With BLYP, we obtain for Mo$_5$Ge$_3$ [P6$_3$/mcm] a magnetic moment of 0.00 μB/formula unit. With r2SCAN+rVV10, we obtain for BaCdOS [P6$_3$mc] a magnetic moment of 0.00 μB/formula unit. Calculations on LuZnFeO$_4$ [P2/m] with DFT-HSE06 yield a magnetic moment of 0.00 μB/formula unit. Calculations on MgTeF$_6$ [R$\bar{3}$] with DFT-r2SCAN yield a magnetic moment of 0.00 μB/formula unit. With DFT-r2SCAN, we obtain for sulvanite Cu$_3$NbS$_4$ [P$\bar{4}$3m] a magnetic moment of 0.00 μB/formula unit. With DFT-r2SCAN, we obtain for Ga4As2O9 [Pbam] a magnetic moment of 0.00 μB/formula unit. With DFT-r2SCAN, we obtain for TbScGeSiH$_2$ [Amm2] (remark: 4f moments left out) a magnetic moment of 0.00 μB/formula unit. Calculations on YBi$_2$O$_4$I [P4/mmm] with r2SCAN+rVV10 yield a magnetic moment of 0.00 μB/formula unit.